## RbNa2H3 [Immm]
r2SCAN results
calculated smallest direct gap: 3.65 eV

## V3Ru [Immm]
r2SCAN results
bulk modulus B_0: 239 GPa

## TlGdTe2 [R-3m], at T = 300 K
r2SCAN+rVV10 results
third- to second-order force ratio F_3/F_2 in percent at classical thermal displacements: 22
four-phonon share of heat-carrying phonon scattering in per cent: 17
wave-like tunneling share of κ_L in percent: 5

## TaVMo2O11 [R3m]
HSE06+D3 results
calculated bandgap energy: 2.59 eV

## Zr5Ru4In [P4/mmm]
HSE06 results
mean atomic volume: 18.1 A^3/atom

## Sc4AlC2Sb [P-6m2]
r2SCAN results
modulus of elasticity in shear: 65.8 GPa
Young's modulus E: 162 GPa
Poisson coefficient: 0.23
ρ_calc: 4.10 g/cc
bulk modulus of elasticity: 99.2 GPa
universal anisotropy index (5G_V/G_R + K_V/K_R − 6): 0.07

## thallium gallium ditelluride [I4/mcm]
r2SCAN+rVV10 results
root-mean-square displacement of Tl along one axis at 0 K: 0.051 Å
root-mean-square displacement of Ga along one axis at 0 K: 0.047 Å
root-mean-square displacement of Te along one axis at 0 K: 0.042 Å

## Ca3Rh3Zn8 [Immm]
r2SCAN results
bare Drude plasma energy: 3.80 eV
smallest principal value of unscreened ħω_p: 2.35 eV
lowest plasmon frequency: 11.31 eV
plasmonic figure of merit −ε′/ε″ at 633 nm: 0.56
solar absorptivity of the opaque material: 31 %
daylight transmittance of a 10 nm film: 27 %

## C15H9F5N2O [P-1]
r2SCAN+rVV10 results
electron DOS mass m_de: 7.1 m_0
CB effective density of states at room temperature: 4.7e+20 per cm³
ΔE to next CB: 0.05 eV
m_h*: 9.4 m_0
density-of-states mass m_d* for holes: 8.7 m_0
VB effective density of states at room temperature: 6.5e+20 per cm³

## amorphous Sn43In31Ga14Zn12 oxide
r2SCAN with HSE06's shift results
remark: a learned potential made the glass
n(633 nm): 2.072

## Ba3PdAs2 [Pnma]
r2SCAN+rVV10 results
4p-projected electron count per As site in the occupied bands: 4.7
centroid of the occupied As 4p PDOS (E_VBM = 0): -1.74 eV

## CoMnSeO6 [C2/c], at 600 K
r2SCAN+U results
cutoff frequency for 50% of the phonon heat transport: 107 cm⁻¹
cutoff frequency for 90% of the phonon heat transport: 250 cm⁻¹